Computed values

CdI2-type MgI₂; optB86b-vdW; magnetic moment 0.00 μB/formula unit
BaCu₂As₂O₈ (space group P2₁/c, No. 14); DFT (r2SCAN); magnetic moment 0.00 μB/formula unit
Pt₃Te₂ (space group Cmcm, No. 63); DFT (r2SCAN); magnetic moment 0.00 μB/formula unit
Ru2IrCo (space group P-6m2); DFT (PBEsol) (remark: another spin order may be lower); magnetic moment 0.98 μB/formula unit
HfAlF₇ (space group P2₁/c, No. 14); DFT (r2SCAN); magnetic moment 0.00 μB/formula unit
Ca3La3Tl2N2 (space group Cmmm); DFT (PBE); magnetic moment 0.00 μB/formula unit
ZnCuAgSiS₄ (space group Pc, No. 7); hybrid DFT (HSE06); magnetic moment 0.00 μB/formula unit
NiPtAg2Co4 (space group P4/mmm); DFT (PBE) (remark: another spin order may be lower); magnetic moment 7.7 μB/formula unit